Simulation summary

compound & space group & theory & remark & result \\
\hline
Al₂Co₂Ti & I4/mmm, tetragonal & optB86b-vdW & another spin order may be lower & total magnetic moment per formula unit 2.51 μB \\
Co₃Ni₂V & C2/m, monoclinic & MS1 & doubtful; another spin order may be lower & magnetic moment 4.10 μB/formula unit \\
CdF₆HgSr & Imm2, orthorhombic & r²SCAN+rVV10 & - & net magnetic moment 0.00 μB per formula unit \\
C₄N₄O₄Sr₂ & P1, triclinic & r²SCAN+rVV10 & - & net moment per formula unit 0.00 μB \\
Ca₂Hg₃La & Cmmm, orthorhombic & DFT (r2SCAN) & - & magnetic moment 0.00 μB/formula unit \\
HfMo2O8 & P-3m1 & r²SCAN+rVV10 & - & total magnetic moment 0.00 μB per formula unit \\
Mo₃Ni₂O₈ & P6₃mc, hexagonal & r²SCAN+U & - & net moment 4.00 μB/formula unit \\
Sc2ZnN & P63/mmc & DFT (PBEsol) & - & magnetic moment 0.00 μB per formula unit \\
tetragonal cesium pertechnetate & - & DFT (PBEsol) & - & net magnetic moment 0.00 μB/formula unit \\
Cr₃Cs₂O₁₂Th & R3, rhombohedral & DFT (PBEsol) & - & net magnetic moment 0.00 μB/formula unit \\
Bi₃Fe₂O₈Sn & Ama2, orthorhombic & DFT (r2SCAN) & - & total magnetic moment 0.39 μB per formula unit \\
Pt3SnBi2 & P63/mmc & r²SCAN+rVV10 & - & total magnetic moment per formula unit 0.00 μB \\
Mn₃S₂Te₂Zn & R3m, rhombohedral & DFT (r2SCAN) & not the ground state & net magnetic moment 15.00 μB per formula unit \\
AsS₂Sb₂ & C2/m, monoclinic & r²SCAN+D4 & - & net magnetic moment 0.00 μB/formula unit \\
CrCu₂GeSe₄ & Pmn2₁, orthorhombic & DFT (PBEsol) & another spin order may be lower & net moment m per formula unit 3.99 μ_B \\
AlCrNi₆ & P4/mmm, tetragonal & PBEsol+SOC & - & net magnetic moment 1.10 μB/formula unit \\
ClEu₂P & R-3m, rhombohedral & DFT (r2SCAN) & - & magnetic moment 14.0 μB per formula unit \\
bismuth nickel manganese oxide & R-3, rhombohedral & r²SCAN+U & - & total spin moment 5.0 μB/formula unit \\
Gd₃LaO₆ & P3m1, trigonal & r²SCAN+rVV10 & another spin order may be lower & net moment m per formula unit 21.0 μ_B \\
Gd3Sc4InO12 & P3m1 & B3LYP & another spin order may be lower & magnetic moment 21.0 μB per formula unit \\
Au₆Mg₅Mn & Immm, orthorhombic & DFT (r2SCAN) & - & net moment per formula unit 0.00 μB \\
Ca₄Co₃NiO₄ & Fmmm, orthorhombic & HISS & another spin order may be lower & net moment 3.00 μB/formula unit \\
CoFePdNi & P2/m & DFT (r2SCAN) & another spin order may be lower & magnetic moment 6.11 μB/formula unit \\
FeW3Co2Ni2 & Cmm2 & DFT (PBEsol) & another spin order may be lower & total magnetic moment 2.11 μB per formula unit \\